Computed values

We ran r2SCAN on CaLa2Ru6P6 (Immm) and found that its bare conduction-electron plasma energy Ep is 3.28 eV, its minimum unscreened ħω_p over polarizations is 2.52 eV, its lowest plasmon excitation energy is 18.08 eV, its total solar absorptance of an opaque surface is 51 %, its T_vis of a 10 nm film is 31 % and its spectral width of the indefinite-permittivity range is 0.00 eV.
When Pb₂Mg₂Ba (No. 129) is calculated with r2SCAN, the Ba 5p orbital occupancy per atom is 6.0, the mean energy of the filled barium 5p states measured from the Fermi level is -14.18 eV, the Pb 6s orbital occupancy per atom is 1.8, the mean energy of the filled lead 6s states measured from the Fermi level is -8.66 eV, the Pb 6p orbital occupancy per atom is 3.9 and the mean energy of the filled lead 6p states measured from the Fermi level is -1.92 eV.
We ran r2SCAN on AuPt₃La₄ (No. 25) and found that its elastic constant C44 is 31.4 GPa, its elastic constant C55 is 12.7 GPa and its elastic constant C66 is 27.6 GPa.
We ran r2SCAN on MoTa₇ (No. 47) and found that its computed Eg is 0.00 eV.
When HfO₂ (hafnium(IV) oxide) (No. 31) (+3.38% shear strain between [100] and [010]) is calculated with r2SCAN, the lowest Γ-point phonon frequency excluding acoustic modes (imaginary reported as negative) is 115.0 cm^-1, the mean clamped-ion dielectric constant is 4.689 and the orientationally averaged refractive index in the long-wavelength limit is 2.165. As measured, unstrained HfO2 (phase not stated) has an electronic permittivity of 4 (refractive index squared) and a refractive index of 1.95 (infrared).
We ran r2SCAN+rVV10 on the cubic LaB₆(111)/trigonal GaAsO₄(0001) interface and found that its minimum interfacial distance is 1.54 Å and its interface dipole is -1.10 eV.
We ran r2SCAN on MgGe(BO3)2 (R-3) (at 600 K) and found that its phononic part of the thermal conductivity is 9.1 W/m·K, its kL (no isotope scattering) is 9.4 W/m·K, its lattice contribution to the thermal conductivity with 100 nm grains is 7.2 W/m·K, its phononic thermal diffusivity is 2.3 mm²/s, its volumetric heat capacity at constant volume is 3.96 MJ/(m³ K) and its heat-capacity-weighted anharmonic phonon linewidth as a percentage of frequency is 1.7.
When In₂MgTe₂Se₂ (No. 5) is calculated with r2SCAN+rVV10, the mass density is 4.98 g/cc, the energy relative to the most stable decomposition products is 41 meV atom⁻¹ and the cohesive energy is 3.25 eV atom⁻¹.
When SnAg₂SrSi (No. 107) is calculated with r2SCAN, the ΔHf is -0.32 eV atom⁻¹.
When a Co atom occupying a Mo lattice site (Co_Mo) in Mo₄Y₂O₁₅ (No. 14) (site 4e at 0.12 0.1 0.16, in the growth that favours it most) is calculated with r2SCAN with HSE06 band edges, the defect formation energy at the valence band maximum (q = +2) is 1.98 eV, the defect formation energy at the valence band maximum (q = +1) is 3.18 eV, the defect formation energy at the valence band maximum (q = 0) is 4.87 eV, the defect formation energy at the valence band maximum (q = -1) is 6.96 eV and the defect formation energy at the valence band maximum (q = -2) is 10.11 eV.
We ran GW (G₀W₀@r2SCAN) on Zr₈Sc₂O₁₉ (No. 115) and found that its computed Eg is 4.73 eV.
We ran PBEsol on Pt2Mo-type Ni₂V and found that its K0 is 238 GPa.